DFT results

Compound; Symmetry; Method; Result
MnHf6Ge2; P-62m, no. 189; r2SCAN meta-GGA; mean Mn spin magnetic moment including the spin polarization it induces 2.57 μ_B
Ti2NiTe4; C2/m, no. 12; r2SCAN meta-GGA; "mean Ni spin magnetic moment including the spin polarization it induces 0.73 μ_B; mean Ti spin magnetic moment including the spin polarization it induces 0.40 μ_B"